With r2SCAN+rVV10, we obtain for monoclinic KPaBr5 (C2/c) an energy above hull of 67 meV/atom, a cohesive energy of 3.91 eV/atom, a density of 4.37 g/cm³ and a formation energy with spin-orbit coupling of -1.736 eV/atom.
Calculations on cubic Ra2YOsO6 (Fm-3m) with r2SCAN yield an energy above hull of 0.0 meV/atom, a cohesive energy of 5.93 eV/atom, a density of 9.09 g/cm³ and a formation energy with spin-orbit coupling of -2.704 eV/atom.
Calculations on hexagonal Y2CS (P63/mmc) with r2SCAN yield an energy above hull of 28 meV/atom, a cohesive energy of 6.21 eV/atom and a density of 4.79 g/cm³.
Calculations on monoclinic CuPtF6 (Cc) with r2SCAN yield an energy above hull of 0.0 meV/atom, a cohesive energy of 3.51 eV/atom, a density of 6.47 g/cm³ and a formation energy with spin-orbit coupling of -1.671 eV/atom.
Calculations on orthorhombic Mg3CrN4 (Pmn21) with r2SCAN yield an energy above hull of 0.0 meV/atom, a cohesive energy of 4.35 eV/atom and a density of 3.14 g/cm³.
With r2SCAN+rVV10, we obtain for monoclinic K3Ta2S11 (C2/c) an energy above hull of 1 meV/atom, a cohesive energy of 4.33 eV/atom, a density of 3.34 g/cm³ and a formation energy with spin-orbit coupling of -0.999 eV/atom.
With r2SCAN+rVV10, we obtain for trigonal RbPSe3 (P3121) an energy above hull of 0.0 meV/atom, a cohesive energy of 3.14 eV/atom and a density of 3.95 g/cm³.
Calculations on KFeB4O6F3 (P21/c) with r2SCAN+U yield an energy above hull of 0.0 meV/atom and a density of 3.15 g/cm³.
Calculations on triclinic C15H15N3O2 (P-1) with r2SCAN+rVV10 yield an energy above hull of 221 meV/atom, a cohesive energy of 4.99 eV/atom and a density of 1.43 g/cm³.
With r2SCAN+rVV10, we obtain for monoclinic AuPuBr6 (C2/m) an energy above hull of 55 meV/atom, a cohesive energy of 3.05 eV/atom, a density of 6.09 g/cm³ and a formation energy with spin-orbit coupling of -1.002 eV/atom.
Calculations on orthorhombic Cu2CdGeSe2S2 (Fmm2) with r2SCAN yield an energy above hull of 16 meV/atom, a cohesive energy of 3.43 eV/atom and a density of 5.19 g/cm³.
With r2SCAN+U, we obtain for CaVF6 (P-1) an energy above hull of 0.0 meV/atom and a density of 2.83 g/cm³.
Calculations on monoclinic Na2TiV2O6 (C2/m) with r2SCAN+U yield an energy above hull of 6 meV/atom and a density of 3.85 g/cm³.
With r2SCAN, we obtain for rhombohedral Sc3RhO6 (R-3) an energy above hull of 5 meV/atom, a cohesive energy of 6.57 eV/atom and a density of 4.77 g/cm³.
With r2SCAN+rVV10, we obtain for monoclinic RbYNiS3 (P21/m) an energy above hull of 84 meV/atom, a cohesive energy of 4.76 eV/atom and a density of 3.55 g/cm³.
Calculations on monoclinic BaLaBi2S6 (P21/c) with r2SCAN+rVV10 yield an energy above hull of 0.0 meV/atom, a cohesive energy of 4.42 eV/atom, a density of 5.76 g/cm³ and a formation energy with spin-orbit coupling of -1.361 eV/atom.
With r2SCAN+rVV10, we obtain for Li2HfBr6 (P-31c) an energy above hull of 0.0 meV/atom, a cohesive energy of 3.77 eV/atom, a density of 4.70 g/cm³ and a formation energy with spin-orbit coupling of -1.671 eV/atom.
Calculations on monoclinic AsSeI (P21/c) with r2SCAN+rVV10 yield an energy above hull of 0.0 meV/atom, a cohesive energy of 2.59 eV/atom, a density of 5.18 g/cm³ and a formation energy with spin-orbit coupling of -0.181 eV/atom.
Calculations on monoclinic C6H16Cl6HfN2S2 (P21/c) with r2SCAN+rVV10 yield an energy above hull of 133 meV/atom, a cohesive energy of 4.00 eV/atom, a density of 2.20 g/cm³ and a formation energy with spin-orbit coupling of -0.552 eV/atom.
Calculations on SrFeAlO4 (I-4) with r2SCAN+U yield an energy above hull of 108 meV/atom and a density of 3.72 g/cm³.
Calculations on tetragonal NpCr2Si2 (I4/mmm) with r2SCAN yield an energy above hull of 0.0 meV/atom, a cohesive energy of 4.54 eV/atom, a density of 7.77 g/cm³ and a formation energy with spin-orbit coupling of -0.412 eV/atom.
With r2SCAN, we obtain for hexagonal Ce2HTe2F (P-6m2) an energy above hull of 14 meV/atom, a cohesive energy of 4.77 eV/atom, a density of 6.68 g/cm³ and a formation energy with spin-orbit coupling of -2.126 eV/atom.
With r2SCAN+U, we obtain for monoclinic SrCu(OH)4·H2O (P2/c) an energy above hull of 7 meV/atom and a density of 3.13 g/cm³.
With r2SCAN+U+rVV10, we obtain for monoclinic MoP5O15 (P21/m) an energy above hull of 112 meV/atom and a density of 2.72 g/cm³.
With r2SCAN+rVV10, we obtain for C12H16AgClN4O6 (P-421c) an energy above hull of 514 meV/atom, a cohesive energy of 4.37 eV/atom and a density of 1.79 g/cm³.
Calculations on hexagonal CsGdTe2 (P63/mmc) with r2SCAN+rVV10 yield an energy above hull of 0.0 meV/atom, a cohesive energy of 4.17 eV/atom, a density of 5.74 g/cm³ and a formation energy with spin-orbit coupling of -1.642 eV/atom.
Calculations on K2MnF4 (I4/mmm) with r2SCAN+U yield an energy above hull of 1 meV/atom and a density of 3.02 g/cm³. Experimentally, it has a density of 3 g/cm³ (K2NiF4 type, pycnometry).
Calculations on triclinic Bi4O5F2 (P-1) with r2SCAN yield an energy above hull of 95 meV/atom, a cohesive energy of 3.83 eV/atom, a density of 8.17 g/cm³ and a formation energy with spin-orbit coupling of -1.389 eV/atom.
With r2SCAN, we obtain for wurtzite-stannite Cu2MnGeSe4 an energy above hull of 12 meV/atom, a cohesive energy of 3.58 eV/atom and a density of 5.30 g/cm³. As measured, Cu2MnGeSe4 (Pmn21) has a density of 5.27 g/cm³ (orthorhombic, experimental density).
With r2SCAN+rVV10, we obtain for GeSeF (C2/m) an energy above hull of 88 meV/atom, a cohesive energy of 3.73 eV/atom and a density of 4.14 g/cm³.
Calculations on tetragonal SrCaSi2P4 (I-4) with r2SCAN yield an energy above hull of 32 meV/atom, a cohesive energy of 4.15 eV/atom and a density of 2.86 g/cm³.
Calculations on rhombohedral CeAc3O6 (R-3) with r2SCAN+U yield an energy above hull of 16 meV/atom and a density of 7.65 g/cm³.